First-principles data

crystal; symmetry; theory; result
tetragonal SnSi6C7; I-4m2, No. 119; PET-OMAD-S (machine-learned potential); unit cell volume (Z = 2) 309.2 Å³
monoclinic ordered Mg0.75Zn0.25O; C2/m, No. 12; optB88-vdW; "volume of the unit cell 155.6 Å³; number of atoms in the cell 16"
cubic ordered Sn0.5Ge0.5; F-43m, No. 216; PBE+D3(BJ); unit-cell volume (8 atoms) 233.3 Å³
monoclinic Cs3NpSb2Te6; C2/m, No. 12; r2SCAN+rVV10; "unit cell volume 952.6 Å³; number of formula units Z 2"
monoclinic AgBiSn2Se4; P2/m, No. 10; r2SCAN+rVV10; "unit cell volume 204.6 Å³; number of formula units Z 1"
PtAs2; Pa-3; rVV10; "cell volume 231.4 Å³; number of atoms in the cell 12"
chalcopyrite LiInSe2; -; PBEsol; "cell volume V (16 atoms) 412.9 Å³; volume per atom 25.81 Å³"
zinc-blende ZnS; -; PET-OMat-S (machine-learned potential); cell volume V (8 atoms) 161.6 Å³
C15 ScIr2; Fd-3m, No. 227; r2SCAN; "volume of the unit cell 398.4 Å³; number of formula units Z 8; volume per atom 16.60 Å³"
Al5Sb3Se3; Pmm2; SevenNet-l3i5 (machine-learned potential); volume of the conventional unit cell (11 atoms) 323.8 Å³
triclinic LiCdInSe3; P1, No. 1; r2SCAN; "volume of the unit cell 162.6 Å³; number of atoms in the cell 6"
trigonal PbSi3CGe3; P3m1, No. 156; PBEsol; unit cell volume (Z = 1) 163.7 Å³
triclinic Ag2CdSnS2Se2; P1, No. 1; PBEsol; "volume of the unit cell 203.2 Å³; number of formula units Z 1; volume per atom 25.40 Å³"
trigonal YInGa2O6; P-3m1, No. 164; SevenNet-0+D3(BJ) (machine-learned potential); "unit-cell volume 121.9 Å³; number of formula units Z 1; volume per atom 12.19 Å³"
tetragonal BePt4S5; P42/m, No. 84; r2SCAN; "unit cell volume 362.0 Å³; number of formula units Z 2; volume per atom 18.10 Å³"
orthorhombic Sc3CuSe; Cmcm, No. 63; r2SCAN; unit cell volume (Z = 4) 416.6 Å³
hexagonal CoCN2; P63/mmc, No. 194; vdW-DF2; unit-cell volume (Z = 2) 77.93 Å³
monoclinic Ce2Ti2SiO9; C2/m, No. 12; r2SCAN+U; "unit cell volume 689.9 Å³; number of atoms in the cell 56"
LuNbC2; R-3m; PBEsol; "volume of the conventional unit cell (hexagonal axes) 147.5 Å³; number of formula units Z 3"
trigonal CSi3; P3m1, No. 156; PBEsol; cell volume V (Z = 1) 58.02 Å³
hexagonal CuMgCrTe3; P63mc, No. 186; r2SCAN+rVV10; "unit cell volume (12 atoms) 319.2 Å³; volume per atom 26.60 Å³"
hexagonal WC; P-6m2; MS1; cell volume V (2 atoms) 20.76 Å³
tetragonal LaTi2AlC; P4/mmm, No. 123; HSE06; "conventional cell volume (5 atoms) 93.65 Å³; volume per atom 18.73 Å³"
SnSi3Ge2N8; Pm; HSEsol+SOC; cell volume (14 atoms) 164.7 Å³